| Formula | Space group | Method | Result |
|---|---|---|---|
| ZnIn2S4 | I-4 | DFT-r2SCAN | unit-cell volume 338.9 Å³; number of formula units Z 2 |
| tetragonal potassium azide | I4/mcm | DFT-r2SCAN | conventional cell volume 261.1 Å³; number of formula units Z 4; volume per atom 16.32 Å³ |
| URuGa₅ | P4/mmm | MACE-MPA-0 (machine-learned potential) | cell volume V 129.7 Å³; number of formula units Z 1 |
| Ti₂Os | I4/mmm | r²SCAN+rVV10 | volume of the conventional unit cell (Z = 2) 91.20 Å³; volume per atom 15.20 Å³ |